First-principles data

[r2SCAN] SrCuGa4 [Cmcm, orthorhombic]: E_above_hull = 107 meV/atom, cohesive energy = 3.14 eV/atom, DOS at the Fermi level = 0.27 per eV per atom, bare linear specific-heat coefficient γb = 3.84 mJ/(mol K²), theoretical density = 6.25 g/cc
[r2SCAN] Hf2Ru6C [Fm-3m, cubic]: E_above_hull = 66 meV/atom, cohesive energy = 6.82 eV/atom, DOS at the Fermi level = 0.71 per eV per atom, bare linear specific-heat coefficient γb = 15.12 mJ/(mol K²), theoretical density = 12.82 g/cc, ΔEf with SOC = -0.368 eV/atom
[r2SCAN] Zr3Sn [Cmcm, orthorhombic]: E_above_hull = 25 meV/atom, cohesive energy = 5.48 eV/atom, DOS at the Fermi level = 0.69 per eV per atom, bare linear specific-heat coefficient γb = 6.52 mJ/(mol K²), theoretical density = 7.29 g/cc, ΔEf with SOC = -0.398 eV/atom
[r2SCAN+rVV10] PtHg4Cl2 [I4/mmm, tetragonal]: E_above_hull = 102 meV/atom, cohesive energy = 2.04 eV/atom, DOS at the Fermi level = 0.13 per eV per atom, bare linear specific-heat coefficient γb = 2.17 mJ/(mol K²), theoretical density = 8.94 g/cc, ΔEf with SOC = -0.350 eV/atom
[r2SCAN+rVV10] MnFeSb6 [C2/m, monoclinic]: E_above_hull = 36 meV/atom, cohesive energy = 3.17 eV/atom, DOS at the Fermi level = 0.016 per eV per atom, bare linear specific-heat coefficient γb = 0.32 mJ/(mol K²), theoretical density = 7.06 g/cc, ΔEf with SOC = -0.021 eV/atom
[r2SCAN] Zr6Zn23 [Fm-3m]: E_above_hull = 15 meV/atom, cohesive energy = 2.62 eV/atom, DOS at the Fermi level = 0.47 per eV per atom, bare linear specific-heat coefficient γb = 31.9 mJ/(mol K²), theoretical density = 7.56 g/cc
[r2SCAN] Cu3ZrSe4 [Amm2, orthorhombic]: E_above_hull = 80 meV/atom, cohesive energy = 4.07 eV/atom, DOS at the Fermi level = 0.47 per eV per atom, bare linear specific-heat coefficient γb = 8.88 mJ/(mol K²), theoretical density = 5.96 g/cc
[r2SCAN] ZrPd5Si [P4/mmm, tetragonal]: E_above_hull = 0.0 meV/atom, cohesive energy = 5.20 eV/atom, DOS at the Fermi level = 0.25 per eV per atom, bare linear specific-heat coefficient γb = 4.06 mJ/(mol K²), theoretical density = 9.86 g/cc
[r2SCAN] Ga2OsO6 [P42/mnm, tetragonal]: E_above_hull = 36 meV/atom, cohesive energy = 5.02 eV/atom, DOS at the Fermi level = 0.25 per eV per atom, bare linear specific-heat coefficient γb = 5.22 mJ/(mol K²), theoretical density = 7.70 g/cc, ΔEf with SOC = -1.603 eV/atom
[r2SCAN] Sc3AuAl3Ge2 [P-62m]: E_above_hull = 0.0 meV/atom, cohesive energy = 4.51 eV/atom, DOS at the Fermi level = 0.60 per eV per atom, bare linear specific-heat coefficient γb = 12.69 mJ/(mol K²), theoretical density = 5.76 g/cc, ΔEf with SOC = -0.743 eV/atom
[r2SCAN] Nb5Au [Cmmm, orthorhombic]: E_above_hull = 27 meV/atom, cohesive energy = 6.00 eV/atom, DOS at the Fermi level = 0.83 per eV per atom, bare linear specific-heat coefficient γb = 11.76 mJ/(mol K²), theoretical density = 10.3 g/cc, ΔEf with SOC = -0.091 eV/atom
[r2SCAN] HfTaFe2 [Fm-3m, cubic]: E_above_hull = 114 meV/atom, cohesive energy = 5.99 eV/atom, DOS at the Fermi level = 0.58 per eV per atom, bare linear specific-heat coefficient γb = 5.48 mJ/(mol K²), theoretical density = 13.15 g/cc, ΔEf with SOC = -0.097 eV/atom